Q: What does GGA-PBEsol give for beta-LiAl (space group Fd-3m) (+1% biaxial strain in the (001) plane)?
A: The resistivity times mean free path, ρλ (in the basal plane) is 29.41 10⁻¹⁶ Ω m², the resistivity times mean free path, ρλ (along c) is 39.91 10⁻¹⁶ Ω m², the energy relative to the unstrained cell is 0.519 meV/atom and the mean in-plane stress, positive in tension is 0.563 GPa.

Task: estimate the GGA-PBEsol result for PtRu2 (space group P-3m1).
Answer: resistivity times mean free path, ρλ (in the basal plane) 3.866 10⁻¹⁶ Ω m² and resistivity times mean free path, ρλ (along c) 8.274 10⁻¹⁶ Ω m²

Task: estimate the GGA-PBE result for C₂SiW (space group #156).
Answer: resistivity times mean free path, ρλ (in the basal plane) 17.43 10⁻¹⁶ Ω m² and resistivity times mean free path, ρλ (along c) 19.38 10⁻¹⁶ Ω m²

Q: What does BLYP give for hcp Zn (space group P63/mmc) (at 20 GPa)?
A: The resistivity times mean free path, ρλ (in the basal plane) is 10.24 10⁻¹⁶ Ω m² and the resistivity times mean free path, ρλ (along c) is 6.472 10⁻¹⁶ Ω m².

Q: What does r²SCAN give for AlB2-type scandium diboride?
A: The resistivity times mean free path, ρλ (in the basal plane) is 9.935 10⁻¹⁶ Ω m² and the resistivity times mean free path, ρλ (along c) is 12.13 10⁻¹⁶ Ω m².

Task: estimate the WC result for Cu (space group Fm-3m) (-0.8% biaxial strain in the (001) plane).
Answer: resistivity times mean free path, ρλ (in the basal plane) 6.497 10⁻¹⁶ Ω m² and resistivity times mean free path, ρλ (along c) 6.443 10⁻¹⁶ Ω m²

Q: What does r²SCAN give for C₂HfW (space group #164)?
A: The resistivity times mean free path, ρλ (in the basal plane) is 14.45 10⁻¹⁶ Ω m² and the resistivity times mean free path, ρλ (along c) is 14.01 10⁻¹⁶ Ω m².

Q: What does GGA-PBEsol give for Pt (space group Fm-3m) (-1.5% biaxial strain in the (001) plane)?
A: The resistivity times mean free path, ρλ (in the basal plane) is 3.420 10⁻¹⁶ Ω m², the resistivity times mean free path, ρλ (along c) is 3.531 10⁻¹⁶ Ω m², the energy relative to the unstrained cell is 4.759 meV/atom and the mean in-plane stress, positive in tension is -4.146 GPa.

Q: What does GGA-PBEsol give for CNNb₃ (space group #160)?
A: The resistivity times mean free path, ρλ (in the basal plane) is 8.514 10⁻¹⁶ Ω m², the resistivity times mean free path, ρλ (along c) is 9.500 10⁻¹⁶ Ω m², the Poisson's ratio (Hill average) is 0.309, the longitudinal speed of sound in a polycrystal is 7.242 km/s, the transverse speed of sound in a polycrystal is 3.805 km/s and the elastic Debye temperature is 546.3 K.

Task: estimate the r²SCAN result for CdTi (space group #129) (+2% biaxial strain in the (001) plane).
Answer: resistivity times mean free path, ρλ (in the basal plane) 14.83 10⁻¹⁶ Ω m², resistivity times mean free path, ρλ (along c) 18.59 10⁻¹⁶ Ω m² and mean in-plane stress, positive in tension 2.917 GPa

Task: estimate the GGA-PBEsol result for LiPd (space group #187).
Answer: resistivity times mean free path, ρλ (in the basal plane) 7.678 10⁻¹⁶ Ω m² and resistivity times mean free path, ρλ (along c) 32.19 10⁻¹⁶ Ω m²

Q: What does GGA-PBEsol give for VSe (vanadium(II) selenide) (space group #194) (on the lattice of VP)?
A: The resistivity times mean free path, ρλ (in the basal plane) is 11.23 10⁻¹⁶ Ω m² and the resistivity times mean free path, ρλ (along c) is 6.617 10⁻¹⁶ Ω m².

Q: What does r²SCAN give for AlB2-type YB2 (space group P6/mmm)?
A: The resistivity times mean free path, ρλ (in the basal plane) is 11.25 10⁻¹⁶ Ω m² and the resistivity times mean free path, ρλ (along c) is 15.29 10⁻¹⁶ Ω m².

Task: estimate the optB88-vdW result for tetragonal zirconium(II) hydride.
Answer: resistivity times mean free path, ρλ (in the basal plane) 20.43 10⁻¹⁶ Ω m² and resistivity times mean free path, ρλ (along c) 18.55 10⁻¹⁶ Ω m²

Q: What does AM05 give for rock-salt NbC (space group Fm-3m) (+0.8% biaxial strain in the (111) plane)?
A: The resistivity times mean free path, ρλ (in the basal plane) is 7.259 10⁻¹⁶ Ω m², the resistivity times mean free path, ρλ (along c) is 6.984 10⁻¹⁶ Ω m², the energy relative to the unstrained cell is 2.420 meV/atom and the mean in-plane stress, positive in tension is 4.530 GPa.

Task: estimate the GGA-PBE result for γ-titanium monoaluminide.
Answer: resistivity times mean free path, ρλ (in the basal plane) 8.262 10⁻¹⁶ Ω m² and resistivity times mean free path, ρλ (along c) 10.36 10⁻¹⁶ Ω m²